According to HSE06, LaBaSbSe (space group R3m, rhombohedral) has a magnetic moment of 0.0 μ_B/atom. According to r2SCAN, Pt$_{12}$VSc$_{3}$ (space group P4/mmm, tetragonal) has a zz component of the V electric-field-gradient tensor in its principal axis system of -3.09 ×10²¹ V/m², a quadrupole asymmetry parameter for vanadium of 0.00, a size of the V NMR quadrupolar coupling C$_{Q}$ of 3.89 MHz and a position of the highest-frequency peak in the vanadium NQR spectrum of 0.833 MHz.